{"compound": "rhombohedral ordered Sn0.5Ge2.5C", "space_group": "R3m, rhombohedral", "system": "biaxial ε_∥ = -1.5%, (0001) plane", "method": "TM", "theoretical bandgap energy [eV]": 0.00}
{"compound": "Be4IrO7", "space_group": "F-43m", "method": "r²SCAN", "net spin moment [μ_B/atom]": 0.00}
{"compound": "amorphous In2O3-SnO2-SiO2-GeO2 (molar ratio 29.9:40.3:22.1:7.8)", "method": "r²SCAN+rVV10", "remark": "a learned potential made the glass", "harmonic c_V at 100 K [J g⁻¹ K⁻¹]": 0.172, "harmonic c_V at 150 K [J g⁻¹ K⁻¹]": 0.252, "harmonic c_V at 200 K [J g⁻¹ K⁻¹]": 0.315, "harmonic c_V at 250 K [J g⁻¹ K⁻¹]": 0.363, "harmonic c_V at 300 K [J g⁻¹ K⁻¹]": 0.400, "harmonic c_V at 400 K [J g⁻¹ K⁻¹]": 0.448}
{"compound": "monoclinic C15H18O5", "space_group": "P21, monoclinic", "method": "r²SCAN+rVV10", "m_h at 2° to [100] [mₑ]": 11, "hole mass 2° off the ab-plane normal [mₑ]": 43, "m*_h,b [mₑ]": 44}
{"compound": "hexagonal RuNbSi", "space_group": "P-6m2, hexagonal", "system": "biaxial ε_∥ = +2%, (10-10) plane", "method": "HSE06", "lowest ω_opt(Γ) (< 0 if imaginary) [cm⁻¹]": 126.2}
{"compound": "monoclinic BiZnSr3", "space_group": "C2/m, monoclinic", "method": "r²SCAN+rVV10", "Fermi-level density of states [per eV per atom]": 0.30}
{"compound": "orthorhombic Al4Cu3CoTa4", "space_group": "Amm2, orthorhombic", "method": "PBEsol", "formation energy from the elements [eV per atom]": -0.25}
{"compound": "tetragonal CrNb2B2", "space_group": "P4/mbm, tetragonal", "method": "r²SCAN", "site-projected magnetic moment of Nb [Bohr magnetons]": -0.06, "site-projected magnetic moment of Cr [Bohr magnetons]": 0.34}
{"compound": "Lu2MnS4", "space_group": "Fd-3m", "system": "neutral S vacancy, S-rich", "method": "r²SCAN", "unrelaxed defect formation energy [eV]": 5.14, "net moment change [Bohr magnetons]": 0.0}
{"compound": "MgPdZn4", "space_group": "F-43m", "method": "r²SCAN", "average volume of magnesium atoms by Bader partitioning [Å^3]": 5.9, "average volume of palladium atoms by Bader partitioning [Å^3]": 21.9, "average volume of zinc atoms by Bader partitioning [Å^3]": 14.8}
{"compound": "monoclinic Be2Ge2AsP3", "space_group": "C2, monoclinic", "system": "As monovacancy, growth conditions most conducive to defect formation", "method": "r²SCAN with HSE06 band edges", "charge-state +1 formation energy (E_F at the VB maximum) [eV]": 1.52, "charge-state 0 formation energy (E_F at the VB maximum) [eV]": 1.93, "charge-state -1 formation energy (E_F at the VB maximum) [eV]": 2.84}
{"compound": "tetragonal MgK3H5", "space_group": "I4/mcm, tetragonal", "method": "r²SCAN", "K 3p electron count per atom (filled states)": 6.0, "band center ε_3p − E_VBM of occupied K states [eV]": -13.24, "H 1s electron count per atom (filled states)": 1.6, "band center ε_1s − E_VBM of occupied H states [eV]": -1.39}
{"compound": "interface between a-Lu0.9Al0.1O1.5 and GaP", "method": "r²SCAN", "remark": "a learned potential made the glass; this method failed its lab check", "insulator density [g/cc]": 8.917, "relative permittivity of the insulating film at optical frequencies": 3.624}
{"compound": "F-43m BeTe(110) on C2/m Ga2O3(100)", "method": "r²SCAN+rVV10 with HSE06 band edges", "VBO (BeTe − Ga2O3) [eV]": 3.55, "CBO (BeTe − Ga2O3) [eV]": 1.76}
{"compound": "rhombohedral MoLiO2", "space_group": "R-3m, rhombohedral", "method": "r²SCAN+U", "net spin moment [μ_B/atom]": 0.00}
{"compound": "CeCoIn5", "space_group": "P4/mmm", "method": "r²SCAN", "mean Bader charge on cerium atoms [e]": 1.20, "mean Bader charge on cobalt atoms [e]": -0.43, "mean Bader charge on indium atoms [e]": -0.15}
{"compound": "CoP2", "space_group": "P21/c", "system": "P vacancy, site 4e at 0.34 0.63 0.13, in the growth that favours it most", "method": "r²SCAN with HSE06 band edges", "charge-state +2 formation energy (E_F at the VB maximum) [eV]": 2.30, "charge-state +1 formation energy (E_F at the VB maximum) [eV]": 2.09, "charge-state 0 formation energy (E_F at the VB maximum) [eV]": 2.59, "charge-state -1 formation energy (E_F at the VB maximum) [eV]": 3.15}
{"compound": "orthorhombic Al3PAsSb", "space_group": "C222, orthorhombic", "method": "r²SCAN", "average electron effective mass [mₑ]": 0.32}
{"compound": "trigonal NpAgCs2I6", "space_group": "P-3m1, trigonal", "method": "r²SCAN+U", "V_zz at the I nucleus [×10²¹ V/m²]": -10.8, "η_Q(I)": 0.95, "I quadrupolar coupling magnitude [MHz]": 179, "frequency of the uppermost I NQR line [MHz]": 47.8}
{"compound": "trigonal Rh3Si2", "space_group": "P-3m1, trigonal", "method": "r²SCAN", "formation energy from the elements [eV per atom]": -0.86}
{"compound": "mullite-type Mn2BiO5", "method": "PBE+D3", "remark": "in its own antiferromagnetic order", "net spin moment [μ_B/atom]": 0.00}
{"compound": "tetragonal ZrO2", "space_group": "P42/nmc, tetragonal", "system": "Tb substituting for Zr", "method": "r²SCAN with HSE06 band edges", "remark": "4f levels left out", "transition level ε(+/-) measured from the VBM [eV]": 1.11, "transition level ε(+/-) measured down from the CBM [eV]": 4.60}
{"compound": "trigonal Al2Rh2Ge", "space_group": "P-3m1, trigonal", "method": "PBEsol", "volume per atom [Å3/atom]": 15.2}
{"compound": "monoclinic MnRb2I4", "space_group": "P21/m, monoclinic", "method": "r²SCAN+U+rVV10", "energy above the convex hull [meV per atom]": 0.0, "mass per unit volume [g/cc]": 3.99, "ΔE_f with SOC [eV per atom]": -1.331}
{"compound": "Fm-3m NdTe(100) on P63mc CdSe(10-10)", "method": "r²SCAN+rVV10 with HSE06 band edges", "remark": "this method failed a lab check: a barrier's change between two metals on one substrate; 4f levels left out", "electron barrier height [eV]": -0.05, "hole barrier height [eV]": 1.51}
{"compound": "triclinic KGeSe3", "space_group": "P-1, triclinic", "method": "r²SCAN+SOC", "valence-band spin splitting [meV]": 0.00, "spin-splitting parameter α of the valence band [eV Å]": 0.00, "spin-orbit-induced spin splitting in the conduction band [meV]": 0.00, "k-linear conduction-band spin-splitting coefficient [eV Å]": 0.00}
{"compound": "triclinic NH4OsCl6", "space_group": "P-1, triclinic", "method": "r²SCAN+rVV10", "volume per atom [Å3/atom]": 16.9}
{"compound": "MgPt6Ge", "space_group": "P4/mmm", "method": "r²SCAN", "elastic constant C11 [GPa]": 297, "elastic constant C12 [GPa]": 185, "elastic constant C13 [GPa]": 177, "elastic constant C33 [GPa]": 303, "elastic constant C44 [GPa]": 89.5, "elastic constant C66 [GPa]": 102}
{"compound": "hexagonal GaNiTi4N2", "space_group": "P-6m2, hexagonal", "system": "-1.5% strain applied along the [1-100] axis", "method": "LDA", "theoretical bandgap energy [eV]": 0.00}
{"compound": "interface between a-Y0.9Si0.1O1.55 and GaN", "method": "r²SCAN", "remark": "a learned potential made the glass", "insulator density [g/cc]": 4.807, "relative permittivity of the insulating film at optical frequencies": 3.648}
{"compound": "monoclinic AcNaH2F6", "space_group": "C2/c, monoclinic", "method": "r²SCAN", "V_zz at the Na nucleus [×10²¹ V/m²]": 1.09, "η_Q(Na)": 0.94, "Na quadrupolar coupling magnitude [MHz]": 2.74, "frequency of the uppermost Na NQR line [MHz]": 1.56, "V_zz at the Ac nucleus [×10²¹ V/m²]": 18.0, "η_Q(Ac)": 0.77}
{"compound": "double perovskite WNiHoNaO6", "method": "r²SCAN+U", "remark": "4f levels left out", "energy above the convex hull [meV per atom]": 8, "mass per unit volume [g/cc]": 7.77, "non-4f contribution to the total magnetic moment [μB per formula unit]": 0.00}